MgFe2O4 (Imma) was studied in hybrid DFT (HSE06), where its magnetic moment per formula unit equals 0.00 μB.
NdRuSi2 (P21/m) was studied in DFT (r2SCAN) (remark: 4f moments left out), where its magnetic moment equals 0.00 μB/formula unit.
hexagonal barium aluminum germanide (BaAlGe) (No. 194) was studied in DFT (r2SCAN), where its net moment equals 0.00 μB per formula unit.
Within DFT (PBEsol), rhombohedral potassium rubidium cobalt oxide (KRbCo$_{2}$O$_{3}$) (No. 166) (remark: not the ground state) is found to have a total magnetic moment of 2.68 μB per formula unit.
ScH2(BH4) (Pban) was studied in DFT (r2SCAN), where its net magnetic moment equals 0.00 μB/formula unit.
Within r2SCAN+U, fluorite-type MgF2 (Fm-3m) is found to have a total spin moment per formula unit of 0.00 μB.
fergusonite yttrium niobate (No. 15) was studied in r2SCAN+rVV10, where its magnetic moment equals 0.00 μB/formula unit.
orthorhombic lead copper telluride (PbCu$_{2}$Te$_{3}$) (No. 44) was studied in r2SCANh, where its magnetic moment per formula unit equals 0.00 μB.
potassium molybdenum telluride (KMoTe₂) (P-1) was studied in r2SCAN+rVV10, where its magnetic moment equals 0.00 μB/formula unit.
Within DFT (r2SCAN), Li5VO5 (C2/c) is found to have a net magnetic moment of 0.00 μB/formula unit.
Within hybrid DFT (HSE06), SrGe2O5 (Cmce) is found to have a magnetic moment of 0.00 μB per formula unit.
orthorhombic Li$_{2}$SiS$_{3}$ (No. 36) was studied in DFT (r2SCAN), where its net moment equals 0.00 μB/formula unit.
Within DFT (r2SCAN), Hf3CuN (Cmcm) is found to have a net moment of 0.00 μB/formula unit.
Within SOGGA, orthorhombic intermetallic Ta$_{4}$Co$_{3}$Ir$_{3}$Al$_{6}$ (No. 42) (remark: another spin order may be lower) is found to have a magnetic moment of 1.24 μB per formula unit.
Within r2SCAN+U, monoclinic Na$_{2}$Co$_{2}$TeO$_{6}$ is found to have a net moment of 0.00 μB/formula unit.
Within r2SCAN+rVV10, triclinic barium strontium carbide (Ba$_{3}$SrC$_{6}$) (No. 1) is found to have a magnetic moment of 0.00 μB/formula unit.
ScCuSb (P-6m2) was studied in DFT (r2SCAN), where its magnetic moment equals 0.00 μB per formula unit.
Within r2SCAN+rVV10, Cs3CoFeO5 (R3m) is found to have a net moment of 0.00 μB/formula unit.
tetragonal strontium manganese antimonide (SrMnSb$_{2}$) (No. 129) was studied in r2SCAN+rVV10, where its net moment equals 0.00 μB per formula unit.
Within DFT (r2SCAN), SnGe6Si (I-42m) is found to have a magnetic moment of 0.00 μB/formula unit.
tetragonal CdZn$_{4}$Se$_{4}$S (No. 82) was studied in hybrid DFT (HSE06), where its total spin moment per formula unit equals 0.00 μB.
tetragonal intermetallic Sc$_{5}$Zr$_{4}$Ag (No. 123) was studied in DFT (r2SCAN), where its total magnetic moment per formula unit equals 0.11 μB.
Within r2SCAN+rVV10, tetragonal GeSiSe$_{4}$ (No. 111) is found to have a magnetic moment of 0.00 μB/formula unit.
Within DFT (r2SCAN), Sc2RhN (I4mm) is found to have a total spin moment of 0.00 μB per formula unit.